{"formula": "Sb1 Sc2 Te1", "sg": "R-3m", "xc": "MACE-MPA-0 (machine-learned potential)", "cell volume (hexagonal axes, 12 atoms) [Å³]": 309.0, "volume per atom [Å³]": 25.75}
{"formula": "scandium aluminate (ScAlO3)", "sg": "R3c", "xc": "SevenNet-l3i5 (machine-learned potential)", "unit cell volume (hexagonal axes) [Å³]": 301.5, "number of formula units Z": 6, "volume per atom [Å³]": 10.05}
{"formula": "Al1 B1 N2", "sg": "Amm2", "xc": "LDA", "unit-cell volume [Å³]": 80.49, "number of formula units Z": 2}
{"formula": "Bi2 Hg1", "sg": "P-3m1", "xc": "r2SCAN+D3(BJ)+SOC", "cell volume (3 atoms) [Å³]": 96.02}
{"formula": "Pt7 Sc1", "sg": "Fm-3m", "xc": "r2SCAN", "conventional cell volume [Å³]": 497.6, "number of formula units Z": 4}
{"formula": "CaSeO4", "sg": "F-43m", "xc": "SevenNet-l3i5 (machine-learned potential)", "cell volume (24 atoms) [Å³]": 411.6}
{"formula": "Co3 Fe3 Ge3 Li1 Si1", "sg": "R3m", "xc": "PET-OMat-S (machine-learned potential)", "cell volume (hexagonal axes, Z = 3) [Å³]": 406.5, "volume per atom [Å³]": 12.32}
{"formula": "Au2 In1 Sc1", "sg": "P2/m", "xc": "r2SCAN", "unit-cell volume [Å³]": 79.28, "number of atoms in the cell": 4, "volume per atom [Å³]": 19.82}